r2SCAN+D3(BJ)-ATM gives HfSe$_{2}$I$_{2}$ (C2/m, #12) a unit cell volume (20 atoms) of 653.0 Å³.

GGA-PBEsol predicts that Ir$_{3}$CuZn$_{4}$ (Cmcm, #63) (remark: doubtful: it relaxed to a cell whose proportions differ from the given one's by over 8%) has a unit cell volume of 420.2 Å³ and a number of atoms in the cell of 32.

LDA gives Bi2Ge2Se7 (C2/m) (remark: doubtful: it relaxed to a cell whose proportions differ from the given one's by over 8%) a unit cell volume of 634.1 Å³ and a number of atoms in the cell of 22.

EAM (force field) gives FePtNi2 (P-6m2) a unit cell volume of 47.34 Å³, a number of formula units Z of 1 and a volume per atom of 11.83 Å³.

GGA-PBEsol predicts that In$_{3}$BN$_{2}$P$_{2}$ (P$\bar{4}$m2, #115) has a unit cell volume of 132.4 Å³ and a number of formula units Z of 1.

GGA-PBEsol predicts that SrTa$_{2}$O$_{6}$ (strontium metatantalate) (C2/m, #12) has a unit cell volume of 262.2 Å³ and a number of formula units Z of 2.

r²SCAN predicts that NiP$_{8}$ (P1, #1) has a unit cell volume (Z = 1) of 163.0 Å³ and a volume per atom of 18.11 Å³.

PET-MAD-S 1.6 (machine-learned potential) predicts that CdHg$_{4}$Se$_{2}$Te$_{3}$ (C2/m, #12) has a unit cell volume of 532.9 Å³, a number of formula units Z of 2 and a volume per atom of 26.65 Å³.

r²SCAN gives Sc2PdZn (P4/mmm) a unit cell volume (Z = 1) of 72.60 Å³.

r2SCAN+U gives NaMo$_{4}$O$_{12}$ (I$\bar{4}$2m, #121) a unit cell volume (34 atoms) of 435.2 Å³.

r²SCAN predicts that Mo$_{2}$RuB$_{2}$ (Pnnm, #58) has a unit cell volume (Z = 4) of 220.2 Å³ and a volume per atom of 11.01 Å³.

r²SCAN gives Na$_{3}$RhH$_{6}$ (P2$_{1}$/c, #14) a unit cell volume (20 atoms) of 212.4 Å³.

PET-OMAD-S (machine-learned potential) predicts that SrP$_{2}$ (I4/mmm, #139) has a unit cell volume of 143.3 Å³ and a number of formula units Z of 2.

r²SCAN gives MgIn$_{2}$ (R32, #155) a unit cell volume (hexagonal axes) of 437.3 Å³ and a number of atoms in the cell of 18.

GGA-PBEsol gives Ag$_{2}$TaNbO$_{6}$ (R3, #146) a unit cell volume (hexagonal axes) of 359.4 Å³ and a number of formula units Z of 3.

GGA-PBE predicts that Ti$_{2}$FeBe (Fm$\bar{3}$m, #225) has a unit cell volume of 206.9 Å³ and a number of formula units Z of 4.